First-principles data

r2SCAN predicts that monoclinic tantalum cobalt phosphide (TaCoP) (space group P21/m) has a plasma frequency of 1.93 eV, a rms Fermi velocity of 1.72 ×10⁵ m/s, a resistivity times mean free path of 24.8 ×10⁻¹⁶ Ω m², a lowest plasma frequency of 1.79 eV, a highest plasma frequency of 1.99 eV and a resistivity times mean free path along best axis of 23.2 ×10⁻¹⁶ Ω m².
r2SCAN predicts that tetragonal Rh2TiAl intermetallic (space group I4/mmm) has a mean Bader charge (Rh) of -1.66 e, a mean Bader charge (Ti) of 1.53 e and a mean Bader charge (Al) of 1.78 e.
r2SCAN+rVV10 predicts that P63/mmc Tb(10-10) on P-4m2 InGaP2(001) [zincblende (100)] has a shortest distance across of 2.69 Å and an interface dipole of -1.17 eV.
r2SCAN+rVV10 with HSE06 band edges gives the As_Al defect in tetragonal Al2SbAs (space group P-4m2) a transition level above valence band (+2/+1) of 0.17 eV, a transition level below conduction band (+2/+1) of 1.16 eV, a transition level above valence band (+1/0) of 0.63 eV and a transition level below conduction band (+1/0) of 0.70 eV.